## IrO(OH) [Pmn21]
r2SCAN+U results
cell volume (8 atoms): 67.52 Å³
volume per atom: 8.440 Å³

## HgAlNO [Pmma, no. 51]
hybrid DFT (HSE06) results
unit cell volume (8 atoms): 127.4 Å³